First-principles data

According to LDA, La3Al4Ge2 in P-62m has a cell volume V (9 atoms) of 198.2 Å³. At the r2SCAN level, In<sub>4</sub>GaPSb<sub>4</sub> in Cm, monoclinic shows a volume of the conventional unit cell of 634.9 Å³, a number of atoms in the cell of 20 and a volume per atom of 31.74 Å³. At the r2SCAN level, Ba2ScBiSn2O9 in Cmmm shows a unit cell volume (Z = 2) of 416.4 Å³. At the r²SCAN+rVV10 level, SnGeO in Ama2 shows a cell volume V of 2944 Å³ and a number of formula units Z of 52. According to r2SCAN, Fe<sub>2</sub>CoAl in P4/nmm, tetragonal has a cell volume V (Z = 2) of 93.52 Å³. At the non-SCC DFTB (tight binding) level, α-cristobalite silica shows a unit-cell volume (12 atoms) of 162.2 Å³ and a volume per atom of 13.52 Å³. At the r2SCAN level, NdZn3 in Pnma shows a unit cell volume of 308.2 Å³, a number of formula units Z of 4 and a volume per atom of 19.26 Å³. According to HSE06, V<sub>11</sub>Fe in Immm, orthorhombic (remark: doubtful: it relaxed to a cell whose proportions differ from the given one's by over 8%) has a conventional cell volume of 304.8 Å³ and a number of formula units Z of 2. At the PET-OMAD-S (machine-learned potential) level, TaNb<sub>2</sub>Au<sub>6</sub>In<sub>3</sub> in Cmmm, orthorhombic shows a cell volume V of 435.6 Å³, a number of atoms in the cell of 24 and a volume per atom of 18.15 Å³. According to PBEsol, Sc<sub>3</sub>CoAg<sub>2</sub> in P4/mmm, tetragonal has a unit-cell volume (Z = 1) of 106.4 Å³ and a volume per atom of 17.74 Å³. At the LDA level, Na<sub>3</sub>TaSb<sub>2</sub>O<sub>9</sub> in P-3m1, trigonal shows a unit cell volume (15 atoms) of 178.3 Å³. At the r2SCAN level, ScMgRuCu in F-43m shows a cell volume of 251.2 Å³ and a number of atoms in the cell of 16. According to PBEsol, MgCdHgS<sub>3</sub> in C222, orthorhombic has a unit cell volume (24 atoms) of 581.4 Å³. According to AM05, CsKAuBi in Ama2 has a volume of the unit cell of 646.0 Å³ and a number of formula units Z of 4. At the HSE06 level, MgAsP in C222, orthorhombic shows a unit cell volume of 544.8 Å³, a number of formula units Z of 8 and a volume per atom of 22.70 Å³. According to PBEsol, SrCu<sub>2</sub>Ga in R-3m, rhombohedral has a cell volume (hexagonal axes) of 243.8 Å³, a number of atoms in the cell of 12 and a volume per atom of 20.32 Å³.